DFT results

Rb2NiPd2S4 (Fmmm) was studied in DFT-r2SCAN, where its cell volume equals 875.2 Å³ and its number of formula units Z equals 4.

Ga2AlN2P (I-4m2) was studied in DFT-PBE, where its cell volume equals 166.9 Å³ and its number of formula units Z equals 2.

Within rVV10, CTe2 (P42/mnm) is found to have a cell volume (Z = 2) of 210.7 Å³.

Within DFT-r2SCAN, BaAu (Pnma) is found to have a cell volume of 267.4 Å³ and a number of formula units Z of 4.

MoF6 (P-31m) was studied in PET-MAD-S 1.6+D3(BJ) (machine-learned potential), where its cell volume (Z = 1) equals 95.42 Å³.

Within DFT-r2SCAN, KLiF2 (P4/nmm) is found to have a cell volume of 105.0 Å³, a number of formula units Z of 2 and a volume per atom of 13.12 Å³.

CdSnS2 (Amm2) was studied in r²SCAN+rVV10, where its cell volume equals 180.6 Å³, its number of formula units Z equals 2 and its volume per atom equals 22.57 Å³.

C12H20O5 (C2) was studied in r²SCAN+rVV10, where its cell volume (Z = 4) equals 1178 Å³.

Within MACE-MPA-0 (machine-learned potential), YTaN2O (Pnma) is found to have a cell volume (20 atoms) of 252.1 Å³ and a volume per atom of 12.60 Å³.

Within PET-OMAD-S (machine-learned potential), Li3YSb2 (P-3m1) is found to have a cell volume (Z = 1) of 123.3 Å³.

Te (Pm-3m) was studied in DFT (LDA), where its cell volume (1 atom) equals 31.27 Å³ and its volume per atom equals 31.27 Å³.

Within DFT-PBE, Ta3B4 (Immm) is found to have a cell volume of 144.7 Å³ and a number of atoms in the cell of 14.

NH4PbI3 (Pnma) was studied in r²SCAN+rVV10, where its cell volume equals 840.2 Å³ and its number of atoms in the cell equals 36.

RbSnIO6 (P6322) was studied in DFT-r2SCAN, where its cell volume equals 308.3 Å³ and its number of formula units Z equals 2.

Within DFT-r2SCAN, HfZr3Zn2N2 (Cm) is found to have a cell volume of 253.6 Å³ and a number of atoms in the cell of 16.

wurtzite AlP (P63mc) was studied in DFT-r2SCAN, where its cell volume (Z = 2) equals 82.12 Å³.

Mg2La3Zn (Cmmm) was studied in DFT-PBEsol, where its cell volume equals 337.1 Å³, its number of formula units Z equals 2 and its volume per atom equals 28.09 Å³.

Ca4SbCl5 (Immm) was studied in DFT-r2SCAN, where its cell volume equals 561.5 Å³ and its number of atoms in the cell equals 20.

3C-SiC (F-43m) was studied in PET-OMat-S+D3(BJ) (machine-learned potential), where its cell volume equals 82.04 Å³ and its number of formula units Z equals 4.

rock salt LiF was studied in r²SCAN+rVV10, where its cell volume equals 62.80 Å³ and its number of atoms in the cell equals 8.

Within DFT-r2SCAN, Na2Hf2Sb2O (I4/mmm) is found to have a cell volume of 316.8 Å³ and a number of atoms in the cell of 14.

Within DFT-PBEsol, Rb2GeClBr3 (Immm) is found to have a cell volume (Z = 2) of 475.8 Å³.

Within PET-OMat-S (machine-learned potential), InMo7 (Im-3m) is found to have a cell volume of 260.7 Å³, a number of formula units Z of 2 and a volume per atom of 16.29 Å³.

Within DFT-PBEsol, NiAl (Pnma) is found to have a cell volume (Z = 4) of 95.53 Å³.

Within PET-OMat-S (machine-learned potential), Hg4Se3Te (R3m) is found to have a cell volume (hexagonal axes, 24 atoms) of 776.0 Å³.

Within DFT-PBEsol, MnNi2Al3 (P4/mmm) (remark: not the ground state) is found to have a cell volume of 72.10 Å³ and a number of atoms in the cell of 6.

Within SG4, LaNiC2 (Amm2) is found to have a cell volume (8 atoms) of 107.4 Å³.

Within DFT-r2SCAN, BaCu2InSeS3 (Cm) is found to have a cell volume (16 atoms) of 369.0 Å³.

Within EAM (force field), TaPd (P4/nmm) (remark: doubtful: it relaxed to a cell whose proportions differ from the given one's by over 8%) is found to have a cell volume (Z = 2) of 68.58 Å³.

PbTiF6 (Fm-3m) was studied in PET-MAD-S 1.6 (machine-learned potential), where its cell volume (32 atoms) equals 652.7 Å³.

Within DFT-r2SCAN, RuZn7 (Fm-3m) is found to have a cell volume of 440.3 Å³, a number of formula units Z of 4 and a volume per atom of 13.76 Å³.

Within DFT-r2SCAN, CaNi2Sn (R-3m) is found to have a cell volume (hexagonal axes, 36 atoms) of 629.3 Å³ and a volume per atom of 17.48 Å³.